Simulation summary

- A15 V3Au: r²SCAN+SOC volume of the unit cell 113.0 Å³, number of atoms in the cell 8
- Zintl phase NaTl: PBE unit-cell volume 454.3 Å³, number of atoms in the cell 16, volume per atom 28.39 Å³
- C36 TiCo2 [P6_3/mmc]: r2SCAN volume of the unit cell (24 atoms) 298.8 Å³
- SiGe [P3m1]: GFN1-xTB (tight binding) unit cell volume (12 atoms) 278.2 Å³